Calculated properties

monoclinic Zn$_3$HgS$_2$Se$_2$ in C2, monoclinic
functional: r2SCAN+D3(BJ)
unit cell volume: 355.1 Å³
number of formula units Z: 2

trigonal CaMg$_2$Bi$_2$ in P$\bar{3}$m1, trigonal
functional: r2SCAN
unit cell volume (5 atoms): 150.4 Å³

orthorhombic Y$_2$SeS$_2$ in Immm, orthorhombic
functional: r2SCAN+rVV10
unit cell volume (Z = 2): 272.8 Å³
volume per atom: 27.28 Å³

monoclinic TiRu$_2$Al$_3$ in Pm, monoclinic
functional: r2SCAN+SOC
unit cell volume: 88.04 Å³
number of atoms in the cell: 6
volume per atom: 14.67 Å³

W2N in Pmmn
functional: r2SCAN
unit cell volume: 72.45 Å³
number of formula units Z: 2
volume per atom: 12.07 Å³

trigonal VCrAl in P3m1, trigonal
functional: r2SCAN
unit cell volume (6 atoms): 85.38 Å³

cubic Pd$_2$Zn$_3$Si in Fd$\bar{3}$m, cubic
functional: r2SCAN
unit cell volume (96 atoms): 1404 Å³

rhombohedral BiFe$_3$O$_6$ in R$\bar{3}$, rhombohedral
functional: r2SCAN+U+rVV10
unit cell volume (hexagonal axes, 60 atoms): 742.2 Å³

monoclinic OsSbSe in P2$_1$/c, monoclinic
functional: LDA
unit cell volume (12 atoms): 235.5 Å³

tetragonal NaBeAs in P4/nmm, tetragonal
functional: r2SCAN
unit cell volume (Z = 2): 103.3 Å³
volume per atom: 17.21 Å³

LiSr2Mg2N3 in P63/mmc
functional: r2SCAN+rVV10
unit cell volume: 227.8 Å³
number of atoms in the cell: 16

CdI2-type HfSe$_2$
functional: PBE+D3(BJ)
unit cell volume (3 atoms): 72.61 Å³